When 3R-CoAgO2 is calculated with r2SCAN+U, the cell volume (hexagonal axes, Z = 3) is 130.9 Å³.